MACE-MPA-0 (machine-learned potential) run on Ba₂Mo₂NO₅ [P4/mmm, #123] finished: unit cell volume = 142.1 Å³, number of atoms in the cell = 10, volume per atom = 14.21 Å³
PET-MAD-S 1.6 (machine-learned potential) run on AgCu2Sn [Fm-3m] finished: volume of the unit cell (Z = 4) = 250.6 Å³
r²SCAN+rVV10 run on RbSbS₂ [P1̄, #2] finished: unit cell volume (16 atoms) = 468.5 Å³, volume per atom = 29.28 Å³
DFT (r2SCAN) run on Nb₆ReAl [Pm3̄, #200] finished: unit-cell volume (8 atoms) = 138.2 Å³